* cubic Co(110)/tetragonal NiSi3P4(100) junction: r2SCAN+rVV10 shortest film–substrate distance 2.22 Å, interfacial dipole shift -0.63 eV
* monoclinic Ag3Rh(PO4)2 (No. 12): r2SCAN + spin-orbit coupling intrinsic Seebeck coefficient at 900 K with DOS scattering -811 μV K⁻¹
* LiSi2O4(OH) (C2/m): HSE06 hybrid DFT calculated E_gap 6.32 eV
* monoclinic Co6B (No. 13): r2SCAN meta-GGA ρ_calc 8.71 g/cc, E_hull (compound itself excluded from the hull) 38 meV/atom, atomisation energy per atom 4.98 eV atom⁻¹, Fermi-level density of states 0.64 per eV per atom